| Formula | Space group | Theory | Result | experiment |
|---|---|---|---|---|
| MgCd4SSe4 | Imm2 | PET-OMat-S (machine-learned potential) | min. optical phonon freq. at Γ (imag. as negative) 35.89 1/cm | - |
| hexagonal lithium iodate (LiIO3) | P6_3 | DFT (LDA) | ΔH_f -1.23 eV atom⁻¹ | formation enthalpy = -120.31 kcal/mol (298 K) |